When tetragonal PtPdGe (P4/nmm) is calculated with PBEsol+DMFT, the linear specific heat coefficient γ is 1.230 mJ/(mol K²).